Computed values

| Formula | Space group | Method | Remark | Result |
|---|---|---|---|---|
| CdCl2-type Cl2Ni | #166 | vdW-DF3-opt2 | in its own antiferromagnetic order | net magnetic moment 0.00 μB/formula unit |
| monoclinic CrMn3P4 | #6 | r²SCAN | - | total spin moment 0.21 μB per formula unit |
| monoclinic K5Ce2(SO4)6·H2O | #9 | r²SCAN+U | - | magnetic moment 1.00 μB/formula unit |
| cubic Al5Co24 | #217 | r²SCAN | - | magnetic moment 41.16 μB per formula unit |
| hexagonal BaC6 | #194 | r²SCAN | - | magnetic moment 0.00 μB per formula unit |
| hexagonal Ga3Pd2U | #191 | r²SCAN | the magnetic order is undecided | net moment per formula unit 0.00 μB |
| monoclinic CuRbTe3Ti | #11 | r²SCAN+rVV10 | - | total magnetic moment 0.00 μB per formula unit |
| hexagonal C6GeMo4SiZr4 | #187 | r²SCAN | - | magnetic moment per formula unit 0.00 μB |
| cubic Cr2MgSe4 | #227 | r²SCAN | - | net moment 6.00 μB/formula unit |
| tetragonal C2NbTi | #123 | r²SCAN | - | net magnetic moment per formula unit 0.00 μB |
| cubic AgBiHg4S3 | #215 | r²SCAN+rVV10 | - | net moment 0.00 μB per formula unit |
| tetragonal CdMgS2 | #122 | r²SCAN+rVV10 | - | net moment 0.00 μB per formula unit |
| LiMnCrF6 | R3 | GGA-PBE | - | total magnetic moment 0.00 μB/formula unit |
| AcPdCu4 | Cmmm | r²SCAN | - | magnetic moment 0.00 μB/formula unit |
| rock-salt AsU | - | rVV10 | another spin order may be lower | net moment 2.30 μB per formula unit |
| Pt2InSb | P-6m2 | r²SCAN | - | total magnetic moment 0.00 μB/formula unit |
| Li2ZnSiSe2S2 | Pmn21 | r²SCAN | - | total spin moment per formula unit 0.00 μB |
| tetragonal Ge2MnNiSr | #119 | GGA-PBEsol | - | magnetic moment per formula unit 2.74 μB |
| orthorhombic CFGdN2 | #63 | MS1 | other calculations of this phase find no net moment | total spin moment per formula unit 7.0 μB |
| orthorhombic NbSe8Ti2V | #47 | GGA-PBEsol | another spin order may be lower | magnetic moment 1.23 μB/formula unit |
| monoclinic AcO6Ra2Sb | #12 | HSE | - | magnetic moment per formula unit 0.00 μB |
| monoclinic F3FeNa | #9 | r²SCAN+U | - | net moment 0.00 μB/formula unit |
| tetragonal FeMnNi6 | #123 | GGA-PBEsol | - | total magnetic moment 9.83 μB per formula unit |
| rhombohedral Co2CuGaSc4 | #166 | r²SCAN | - | net moment 1.33 μB/formula unit |
| orthorhombic GeMn2O4 | #55 | HSE | not the ground state | total magnetic moment 10.00 μB per formula unit |
| cubic FeMg3O4 | #221 | r²SCAN | the magnetic order is undecided | total spin moment 0.00 μB/formula unit |
| C15 Zn2Zr | - | rev-vdW-DF2 | - | magnetic moment per formula unit 0.82 μB |
| tetragonal BaBiMnSb | #139 | r²SCAN | - | total magnetic moment per formula unit 0.00 μB |
| orthorhombic Cu2NiSe4Si | #42 | GGA-PBEsol | - | net moment 0.00 μB per formula unit |
| Cs2LiAcBr6 | Fm-3m | r²SCAN+rVV10 | - | magnetic moment 0.00 μB per formula unit |
| wurtsalt N2ZnZr | - | r²SCAN | - | magnetic moment 0.00 μB/formula unit |
| Ca2Co12P7 | P-6 | r²SCAN | - | net moment per formula unit 7.54 μB |